DFT results

Q: What does r2SCAN give for Ba2CaH2HfO4 in P4/mbm?
A: The conventional cell volume is 308.4 Å³, the number of atoms in the cell is 20 and the volume per atom is 15.42 Å³.

Q: What does r²SCAN+rVV10 give for As2SbY3 in P-3m1?
A: The conventional cell volume (6 atoms) is 156.2 Å³.